Experiment gives the interface of GaAs with SrTiO3 a valence band offset of 2.5 eV (GaAs's edge is the higher, MBE film, XPS) and a conduction band offset of 0.6 eV (in size, film, MBE oxide, XPS).
Task: estimate the hybrid DFT (HSE06) result for SrTiO3 (100)/GaAs (100), fit 2 (remark: this method missed its lab check).
Answer: valence offset (film less substrate) -2.59 eV and conduction offset (film less substrate) -0.61 eV

Q: What does r2SCAN+rVV10 with HSE06 band edges give for hexagonal BN (0001)/Y6WO12 (10-11)?
A: The valence offset (film less substrate) is 1.80 eV and the conduction offset (film less substrate) is 2.90 eV.

Task: estimate the r2SCAN+rVV10 with HSE06 band edges result for rhombohedral BaTiO3 (11-20)/RbAu (110).
Answer: valence offset (film less substrate) -3.08 eV and conduction offset (film less substrate) 0.410 eV

Task: estimate the r2SCAN+rVV10 with HSE06 band edges result for RbGeI3 (100)/monoclinic Ga2O3 (100).
Answer: valence offset (film less substrate) 3.27 eV and conduction offset (film less substrate) -0.540 eV

Task: estimate the r2SCAN+rVV10 with HSE06 band edges result for I4/mcm BaTe2(112) on P-3m1 HfSe2(0001).
Answer: valence offset (film less substrate) 0.894 eV and conduction offset (film less substrate) 0.975 eV

Q: What does r2SCAN+rVV10 with HSE06 band edges give for La4Ti3O12 (10-14)/SrTiO3 (100)?
A: The valence offset (film less substrate) is -0.0534 eV and the conduction offset (film less substrate) is 1.11 eV.

Q: What does r2SCAN+rVV10 with HSE06 band edges give for TiPtSn (100)/K2UO4 (001)?
A: The valence offset (film less substrate) is 1.85 eV and the conduction offset (film less substrate) is -0.23 eV.

Q: What does r2SCAN+rVV10 with HSE06 band edges give for TaRuSb (110)/Gd2Ti2O7 (110) (remark: 4f levels left out)?
A: The valence offset (film less substrate) is 3.67 eV and the conduction offset (film less substrate) is 0.428 eV.

Q: What does r2SCAN+rVV10 with HSE06 band edges give for MgAl2O4 (111)/LaFeO3 (110), fit 3?
A: The valence offset (film less substrate) is -0.993 eV and the conduction offset (film less substrate) is 2.62 eV.

Q: What does r2SCAN+rVV10 with HSE06 band edges give for ThCu2P2 (0001)/hexagonal Si3N4 (0001)?
A: The valence offset (film less substrate) is 0.86 eV and the conduction offset (film less substrate) is -4.58 eV.

Task: estimate the r2SCAN+rVV10 with HSE06 band edges result for R3m MoS2(0001) on P-43m Cu3NbS4(110).
Answer: valence offset (film less substrate) -0.32 eV and conduction offset (film less substrate) -1.49 eV

Q: What does r2SCAN+rVV10 with HSE06 band edges give for Ta2O5 (111)/BaNiF6 (10-10)?
A: The valence offset (film less substrate) is 2.44 eV and the conduction offset (film less substrate) is 3.14 eV.

Q: What does r2SCAN+rVV10 with HSE06 band edges give for TiO2 (100) [P42/mnm]/RuAl2 (111)?
A: The valence offset (film less substrate) is -3.55 eV and the conduction offset (film less substrate) is -0.77 eV.

Q: What does r2SCAN+rVV10 with HSE06 band edges give for AlInP2 (100) [zincblende (110)]/ZnSiAs2 (110) (remark: not checked against measurements)?
A: The valence offset (film less substrate) is -0.54 eV and the conduction offset (film less substrate) is -0.04 eV.

Task: estimate the r2SCAN+rVV10 with HSE06 band edges result for PbSe (100)/hexagonal MoTe2 (0001).
Answer: valence offset (film less substrate) 0.606 eV

Q: What does hybrid DFT (HSE06) give for AlGaAs2 (100) [zincblende (110)]/ZnSe (110) (remark: not checked against measurements)?
A: The valence offset (film less substrate) is 0.94 eV and the conduction offset (film less substrate) is 0.36 eV.